PBEsol+DMFT gives VFeRhPt in Pmmm (-0.5% uniaxial strain along [001]) a coefficient of the T-linear term in the electronic heat capacity of 30.364 mJ/(mol K²).
r²SCAN predicts that Mg2Cu3Ge in R-3m has an E_above_hull of 33 meV atom⁻¹, a cohesive energy (E_coh) of 3.34 eV/atom, a total density of states (TDOS) at E_F of 0.25 per eV per atom, an unrenormalised electronic heat capacity coefficient of 3.48 mJ/(mol K²) and a ρ of 5.94 g/cm³.
r²SCAN+rVV10 predicts that glassy Te-S-Se-Sb (27 at.% S, 23 at.% Se and 13 at.% Sb, balance Te) (remark: a learned potential made the glass) has a vibrational entropy at 300 K of 5.32 k_B per atom and a ZPVE of 24.5 meV atom⁻¹.
r²SCAN+rVV10 gives glassy aluminum yttrium zirconium oxide (Y/(Al+Y+Zr) = 0.38, Zr/(Al+Y+Zr) = 0.12) (remark: a learned potential made the glass) a vibrational entropy at 300 K of 2.07 k_B per atom and a ZPVE of 76.2 meV atom⁻¹.